DFT results

PET-MAD-S 1.6 (machine-learned potential) run on MoWO6 (space group P4mm, no. 99), under biaxial strain of -1% in the (001) plane finished: lowest optical phonon at the zone centre (negative if imaginary) = -127.6 cm⁻¹
r²SCAN run on Ti2VGa2 (space group P4/mbm, no. 127) finished: log moment slope with log volume = 1.18, hydrostatic bulk modulus = 126 GPa
r²SCAN+rVV10 run on Pb2SeTe (space group Fd-3m, no. 227) (remark: doubtful: it includes the strain energy of another functional's geometry) finished: formation energy = -0.59 eV/atom
DD-RSH-CAM run on kyawthuite (BiSbO4), Pb atom occupying a Bi lattice site (Pb_Bi) finished: transition level above valence band (+1/0) = 1.07 eV, transition level below conduction band (+1/0) = 3.99 eV, transition level above valence band (0/-1) = 1.66 eV, transition level below conduction band (0/-1) = 3.40 eV